DFT results

Within HSE06 + SOC, holes in Ca2CdAs2 [Cmc21] is found to have a Seebeck coefficient at 600 K (doping 1e+18 per cm³) of 548 μV/K, a Seebeck coefficient at 600 K (doping 1e+19 per cm³) of 353 μV/K, a Seebeck coefficient at 600 K (doping 1e+20 per cm³) of 176 μV/K and a Seebeck coefficient at 600 K (doping 1e+21 per cm³) of 76 μV/K. Within r2SCAN meta-GGA, L12 TiIr3 [Pm-3m] is found to have a lowest optical phonon at the zone centre (negative if imaginary) of 129.7 cm⁻¹. PtK2O2 [Cmc21, no. 36] was studied in r2SCAN + SOC, where its valence spin splitting equals 19 meV and its conduction spin splitting equals 27 meV. Within PET-OMat-S (machine-learned potential), HfPt2SSe5 [P3m1] (remark: doubtful: it includes the strain energy of another functional's geometry) is found to have a formation energy of -0.69 eV per atom. Within TM, the (10-10) surface of Sr2Ni3 [P-3m1] (3.5 Å film) is found to have a density of states within about 0.2 eV of the Fermi level of 0.996 states/eV per atom, a spin polarisation near the Fermi level of -35.62 % and a largest spin moment on one atom of 0.515 μB. Within r2SCAN meta-GGA, the neutral point defect V_Nb in ordered HfTa0.5Nb0.5C2 [R-3m, no. 166] (32-atom simulation cell, with respect to the elemental phases) is found to have a formation energy of 6.69 eV. Rh2Zr2Y [I4/mmm, no. 139] was studied in r2SCAN meta-GGA, where its wavelength (dip in reflectance) equals 500 nm and its reflectance (dip in reflectance) equals 42 %. Within r2SCAN+rVV10 with HSE06 band edges, the Im-3m potassium (110)/F-43m gallium antimonide (110) interface (remark: this method failed a lab check: a barrier's change between two metals on one substrate) is found to have an electron barrier of 0.34 eV and a hole barrier of 0.27 eV.